DFT results

cubic LaBi (lanthanum bismuthide) (Fm-3m), CB electrons
functional: r²SCAN + SOC
remark: The undoped crystal's own electrons and holes change the coefficient by 10 μV/K or more up to 10²⁰ per cm³ at 300 K, up to 10²¹ at 600 K and up to 10²¹ at 900 K, and the second set's often at heavier doping and lower temperature too. Those values hang on the overlap, and on giving electrons and holes the same relaxation time. r2SCAN can close a real gap. HSE06 gives these bands no gap
Seebeck coefficient at 600 K (doping 1e+18 per cm³): -17 μV/K
Seebeck coefficient at 600 K (doping 1e+19 per cm³): -18 μV/K
Seebeck coefficient at 600 K (doping 1e+20 per cm³): -21 μV/K
Seebeck coefficient at 600 K (doping 1e+21 per cm³): -33 μV/K